DFT results

crystal; space group; functional; remark; highest zone-center phonon [cm-1]
Ba(OH)I·4H2O; P-1; r2SCAN+rVV10; without LO-TO splitting; 3697